DFT results

Task: estimate the r2SCAN result for KH4C2PO6 (P2_1).
Answer: stiffness matrix element C46 -2.0 GPa

Q: What does r2SCAN give for hafnium niobium antimonide (Hf2NbSb) (P4/mmm)?
A: The stiffness matrix element C11 is 212 GPa, the stiffness matrix element C12 is 108 GPa, the stiffness matrix element C13 is 78.5 GPa, the stiffness matrix element C33 is 255 GPa, the stiffness matrix element C44 is 74.1 GPa and the stiffness matrix element C66 is 87.3 GPa.

Task: estimate the r2SCAN result for Ti5WPd4 (P4/mmm).
Answer: stiffness matrix element C11 188 GPa, stiffness matrix element C12 151 GPa, stiffness matrix element C13 153 GPa, stiffness matrix element C33 181 GPa, stiffness matrix element C44 60.2 GPa and stiffness matrix element C66 52.3 GPa

Task: estimate the r2SCAN+rVV10 result for C10H6BrN3S (P-1).
Answer: stiffness matrix element C24 -2.1 GPa, stiffness matrix element C25 0.6 GPa, stiffness matrix element C26 -1.5 GPa, stiffness matrix element C34 -5.9 GPa, stiffness matrix element C35 1.6 GPa and stiffness matrix element C36 0.3 GPa

Q: What does r2SCAN give for fluorite-type HgF2?
A: The stiffness matrix element C11 is 159 GPa, the stiffness matrix element C12 is 78.9 GPa and the stiffness matrix element C44 is 10.5 GPa.

Q: What does r2SCAN+U give for Bi2NiAlO6 (R3)?
A: The stiffness matrix element C11 is 264 GPa, the stiffness matrix element C12 is 127 GPa, the stiffness matrix element C13 is 67.6 GPa, the stiffness matrix element C33 is 174 GPa, the stiffness matrix element C44 is 67.2 GPa and the stiffness matrix element C14 is 5.9 GPa.

Task: estimate the r2SCAN result for strontium copper tantalum oxide (Sr2CuTaO6) (C2/m).
Answer: stiffness matrix element C11 160 GPa, stiffness matrix element C12 90.0 GPa, stiffness matrix element C13 68.2 GPa, stiffness matrix element C22 292 GPa, stiffness matrix element C23 107 GPa and stiffness matrix element C33 287 GPa

Q: What does r2SCAN give for Ba2Rh5Ga4 intermetallic (Fmmm)?
A: The stiffness matrix element C11 is 178 GPa, the stiffness matrix element C12 is 49.0 GPa, the stiffness matrix element C13 is 95.4 GPa, the stiffness matrix element C22 is 123 GPa, the stiffness matrix element C23 is 82.0 GPa and the stiffness matrix element C33 is 145 GPa.

Task: estimate the r2SCAN result for ScPt3Zn2 (P-3m1) (remark: elastically unstable).
Answer: stiffness matrix element C11 226 GPa, stiffness matrix element C12 171 GPa, stiffness matrix element C13 123 GPa, stiffness matrix element C33 254 GPa, stiffness matrix element C44 -4.9 GPa and stiffness matrix element C14 56.6 GPa

Q: What does r2SCAN give for Y6Pt13Al4 intermetallic (Im-3m)?
A: The stiffness matrix element C11 is 218 GPa, the stiffness matrix element C12 is 127 GPa and the stiffness matrix element C44 is 78.3 GPa.

Task: estimate the r2SCAN result for rock-salt YP.
Answer: stiffness matrix element C11 208 GPa, stiffness matrix element C12 31.1 GPa and stiffness matrix element C44 52.2 GPa

Task: estimate the r2SCAN result for Fe2CoPtN (P4/mmm).
Answer: stiffness matrix element C11 354 GPa, stiffness matrix element C12 140 GPa, stiffness matrix element C13 130 GPa, stiffness matrix element C33 423 GPa, stiffness matrix element C44 88.5 GPa and stiffness matrix element C66 61.8 GPa

Q: What does r2SCAN+U give for manganese gallium oxide (MnGa2O4) (I-4)?
A: The stiffness matrix element C11 is 120 GPa, the stiffness matrix element C12 is 87.9 GPa, the stiffness matrix element C13 is 82.0 GPa, the stiffness matrix element C33 is 104 GPa, the stiffness matrix element C44 is 49.2 GPa and the stiffness matrix element C66 is 48.0 GPa.

Q: What does r2SCAN+rVV10 give for La4AsSeS2 (P2/m)?
A: The stiffness matrix element C44 is 65.6 GPa, the stiffness matrix element C55 is 65.8 GPa, the stiffness matrix element C66 is 46.0 GPa, the stiffness matrix element C15 is -27.8 GPa, the stiffness matrix element C25 is 27.2 GPa and the stiffness matrix element C35 is -0.1 GPa.

Q: What does r2SCAN give for neodymium palladium oxide (Nd4PdO7) (P-1)?
A: The stiffness matrix element C24 is -0.7 GPa, the stiffness matrix element C25 is -7.3 GPa, the stiffness matrix element C26 is 9.6 GPa, the stiffness matrix element C34 is 28.8 GPa, the stiffness matrix element C35 is -3.1 GPa and the stiffness matrix element C36 is -0.7 GPa.

Q: What does r2SCAN give for Sc6NiAl2 (P-62m)?
A: The stiffness matrix element C11 is 126 GPa, the stiffness matrix element C12 is 54.9 GPa, the stiffness matrix element C13 is 49.7 GPa, the stiffness matrix element C33 is 112 GPa and the stiffness matrix element C44 is 52.6 GPa.

Q: What does r2SCAN+U give for nickel palladium fluoride (NiPdF6) (R-3)?
A: The stiffness matrix element C11 is 83.4 GPa, the stiffness matrix element C12 is 10.7 GPa, the stiffness matrix element C13 is 44.6 GPa, the stiffness matrix element C33 is 112 GPa, the stiffness matrix element C44 is 55.9 GPa and the stiffness matrix element C14 is -23.5 GPa.

Task: estimate the r2SCAN result for Eu2MgSi2O7 (P-421m).
Answer: stiffness matrix element C11 160 GPa, stiffness matrix element C12 74.4 GPa, stiffness matrix element C13 61.3 GPa, stiffness matrix element C33 150 GPa, stiffness matrix element C44 43.7 GPa and stiffness matrix element C66 55.9 GPa

Task: estimate the r2SCAN result for Y4FeGa intermetallic (P-1).
Answer: stiffness matrix element C45 -0.3 GPa, stiffness matrix element C46 -0.4 GPa and stiffness matrix element C56 1.4 GPa

Task: estimate the r2SCAN result for Ti6ON (P-31c).
Answer: stiffness matrix element C11 294 GPa, stiffness matrix element C12 100 GPa, stiffness matrix element C13 88.4 GPa, stiffness matrix element C33 344 GPa, stiffness matrix element C44 103 GPa and stiffness matrix element C15 -18.4 GPa

Task: estimate the r2SCAN result for vanadium molybdenum manganese boride (V2MoMnB4) (Pmm2).
Answer: stiffness matrix element C11 590 GPa, stiffness matrix element C12 142 GPa, stiffness matrix element C13 112 GPa, stiffness matrix element C22 495 GPa, stiffness matrix element C23 135 GPa and stiffness matrix element C33 547 GPa

Q: What does r2SCAN give for Y2Cu3Zn intermetallic (Cm)?
A: The stiffness matrix element C46 is 10.3 GPa.

Q: What does r2SCAN give for MoO3 (P-1)?
A: The stiffness matrix element C44 is 39.2 GPa, the stiffness matrix element C55 is 46.7 GPa, the stiffness matrix element C66 is 50.8 GPa, the stiffness matrix element C14 is 13.4 GPa, the stiffness matrix element C15 is 15.7 GPa and the stiffness matrix element C16 is 16.8 GPa.

Task: estimate the r2SCAN+rVV10 result for barium zirconium sulfide (BaZrS3) (C2/m).
Answer: stiffness matrix element C44 3.5 GPa, stiffness matrix element C55 19.0 GPa, stiffness matrix element C66 22.3 GPa, stiffness matrix element C15 4.8 GPa, stiffness matrix element C25 5.0 GPa and stiffness matrix element C35 8.1 GPa